Ba2SrIrO6 (space group Fm-3m) by DFT-PBEsol (remark: doubtful: a missing or small moment may come from starting with too little spin, or none) → D(E) averaged from about 0.2 eV below to about 0.2 eV above E<sub>F</sub> 0.903 states/eV per atom, maximum spin magnetic moment on a single atom 0.000 μ_B
Ta<sub>4</sub>GaGeC<sub>2</sub> (space group P-6m2) by LAK → D(E) averaged from about 0.2 eV below to about 0.2 eV above E<sub>F</sub> 0.355 states/eV per atom
HfTiRu<sub>2</sub> (space group Fm-3m), (001)-plane biaxial strain: +1.2% by DFT-PBEsol → D(E) averaged from about 0.2 eV below to about 0.2 eV above E<sub>F</sub> 0.222 states/eV per atom, strain energy 6.298 meV atom⁻¹, average of the two in-plane principal stresses (tension taken as positive) 5.396 GPa
Nb<sub>2</sub>Cr<sub>2</sub>CN<sub>2</sub> (space group Imm2) by r2SCAN+rVV10 → D(E) averaged from about 0.2 eV below to about 0.2 eV above E<sub>F</sub> 0.324 states/eV per atom, spin polarization near the Fermi level -19.00 %, maximum spin magnetic moment on a single atom 2.442 μ_B